{"formula": "Ti3Zn2In", "sg": "Cmmm", "xc": "hybrid DFT (HSE06)", "remark": "another spin order may be lower", "total spin moment [μB per formula unit]": 3.51}
{"formula": "Mg3CrS4", "sg": "Pm-3m", "xc": "DFT (r2SCAN)", "total spin moment [μB per formula unit]": 4.0}
{"formula": "Nb3Mo2B12", "sg": "R-3m", "xc": "DFT (r2SCAN)", "total spin moment [μB per formula unit]": 0.00}
{"formula": "triclinic Mn12P23N", "sg": "P1", "xc": "DFT (r2SCAN)", "total spin moment [μB per formula unit]": 0.00}
{"formula": "MgSnN2", "sg": "Pna21", "xc": "DFT (r2SCAN)", "total spin moment [μB per formula unit]": 0.00}
{"formula": "orthorhombic MgZr5Co6", "sg": "Immm", "xc": "DFT (r2SCAN)", "total spin moment [μB per formula unit]": 4.43}
{"formula": "triclinic CuH4NiO4", "sg": "P-1", "xc": "LDA+U", "remark": "another spin order may be lower", "total spin moment [μB per formula unit]": 3.0}
{"formula": "hexagonal HfRe2", "sg": "P6_3/mmc", "xc": "DFT (PBEsol)", "total spin moment [μB per formula unit]": 0.00}
{"formula": "orthorhombic Ta2WBC", "sg": "Cmcm", "xc": "DFT (r2SCAN)", "total spin moment [μB per formula unit]": 0.00}
{"formula": "hexagonal YCl2F", "sg": "P6_3/mmc", "xc": "rev-vdW-DF2", "total spin moment [μB per formula unit]": 0.00}
{"formula": "monoclinic Li2Mn3Te4", "sg": "Cm", "xc": "hybrid DFT (HSE06)", "remark": "another spin order may be lower", "total spin moment [μB per formula unit]": 15.00}
{"formula": "Ti3IrCo2", "sg": "P4/mmm", "xc": "DFT (r2SCAN)", "total spin moment [μB per formula unit]": 2.54}
{"formula": "K3GdI6", "sg": "C2", "xc": "r²SCAN+rVV10", "remark": "the magnetic order is undecided", "total spin moment [μB per formula unit]": 7.0}
{"formula": "cubic BaSrMn2O6", "sg": "Fm-3m", "xc": "r²SCAN+U", "total spin moment [μB per formula unit]": 0.00}
{"formula": "monoclinic Pt2AuSe6", "sg": "C2/m", "xc": "r²SCAN+rVV10", "total spin moment [μB per formula unit]": 0.00}
{"formula": "trigonal RbTlNiBr6", "sg": "P312", "xc": "r²SCAN+U+rVV10", "total spin moment [μB per formula unit]": 2.00}
{"formula": "PuAl3", "sg": "Pm-3m", "xc": "WC", "total spin moment [μB per formula unit]": 0.00}
{"formula": "BiCd3O6", "sg": "R-3", "xc": "DFT (r2SCAN)", "total spin moment [μB per formula unit]": 1.0}
{"formula": "B2 MnAu", "sg": "Pm-3m", "xc": "DFT (r2SCAN)", "total spin moment [μB per formula unit]": 0.00}
{"formula": "orthorhombic MgAu2In2", "sg": "Pmmn", "xc": "DFT (r2SCAN)", "total spin moment [μB per formula unit]": 0.00}
{"formula": "PbCd2V2O8", "sg": "R-3m", "xc": "DFT (r2SCAN)", "total spin moment [μB per formula unit]": 0.00}
{"formula": "rhombohedral cobalt chromate", "sg": "R-3", "xc": "r²SCAN+U+rVV10", "total spin moment [μB per formula unit]": 0.00}
{"formula": "cubic LuRhH3", "sg": "Pm-3m", "xc": "DFT (r2SCAN)", "total spin moment [μB per formula unit]": 0.00}
{"formula": "KOsO2(OH)2", "sg": "P21", "xc": "DFT (r2SCAN)", "total spin moment [μB per formula unit]": 0.00}